[r²SCAN] Ti₈O₂N₃ [#12]: unscreened plasma energy of the conduction electrons = 2.60 eV, minimum unscreened ħω_p over polarizations = 2.26 eV, lowest plasmon energy = 14.29 eV, plasmonic quality factor −ε1/ε2 at 633 nm = 0.18, αs (opaque sample) = 39 %, T_lum (film thickness 10 nm) = 20 %
[PBEsol] Cu₂Ag₅Co₇ [#156]: average DOS within approximately ±0.4 eV of the Fermi level = 0.755 states/eV per atom, spin polarisation near the Fermi level = -56.46 %, maximum local spin moment = 1.771 μB